DFT results

| compound | symmetry | system | functional | defect formation energy (no ionic relaxation) [eV] | ΔM_tot [Bohr magnetons] |
|---|---|---|---|---|---|
| hexagonal Ni5Th | P6/mmm | neutral v_{Th}, thorium chemical potential at its upper limit | r²SCAN | 5.63 | 2.1 |
| rhombohedral ordered Mg0.5Zn0.5O | R-3m | neutral v_{Mg}, magnesium chemical potential at its upper limit | r²SCAN | 9.14 | 2 |